DFT results

Task: estimate the r2SCAN+U result for PtMn2BiO8 (Cmmm, no. 65).
Answer: ρλ product along the least favorable axis 104 ×10⁻¹⁶ Ω m² and spin polarization of the current 100 %

Q: What does r²SCAN give for Cu2Ag3Au2 (Cmmm)?
A: The ρλ product along the least favorable axis is 12.8 ×10⁻¹⁶ Ω m².

Task: estimate the r²SCAN result for FeCo2SnN (P4/mmm).
Answer: ρλ product along the least favorable axis 31.6 ×10⁻¹⁶ Ω m² and spin polarization of the current 5 %

Q: What does r²SCAN give for Ba3Ga4Sn7 (C2/m)?
A: The ρλ product along the least favorable axis is 71.9 ×10⁻¹⁶ Ω m².